Computed values

copper germanium selenide in Cm, No. 8
functional: r²SCAN
volume of the conventional unit cell (Z = 4): 523.1 Å³

lacunar spinel Mo4GaSe8
functional: SevenNet-l3i5 (machine-learned potential)
unit cell volume: 1094 Å³
number of formula units Z: 4